Computed values

## orthorhombic MnVO4 [Cmmm, #65]
LDA results
total magnetic moment per formula unit: 3.04 μB

## Th2C [R-3m]
vdW-DF-cx results
total magnetic moment: 0.00 μB/formula unit

## monoclinic FeBi2HfO6 [P21/c, #14]
r2SCAN results
remark: other calculations of this phase find no net moment
total spin moment: 4.0 μB/formula unit

## monoclinic Sn3Bi2 [C2/c, #15]
r²SCAN+rVV10 results
net magnetic moment: 0.00 μB per formula unit

## cubic Y27CN26 [Fm-3m, #225]
r²SCANh results
remark: the magnetic order is undecided
magnetic moment: 0.63 μB/formula unit

## rhombohedral Ta2MnAl3 [R-3m, #166]
r2SCAN results
magnetic moment: 0.00 μB/formula unit

## tetragonal Fe6Co [I4/mmm, #139]
r2SCAN results
total spin moment: 17.74 μB/formula unit

## monoclinic BiScSe3 [P21/m, #11]
r²SCANh results
total spin moment: 0.00 μB per formula unit

## Na3BO3 [P21/c]
r2SCAN results
magnetic moment per formula unit: 0.00 μB

## monoclinic LuAlB2O6 [C2/c, #15]
r2SCAN results
net magnetic moment: 0.00 μB/formula unit

## tetragonal Pt3Ni2Ag [P4/mmm, #123]
vdW-DF-C09 results
total magnetic moment: 1.79 μB/formula unit

## CaW2O7 [R-3m]
HSE06 results
magnetic moment per formula unit: 0.00 μB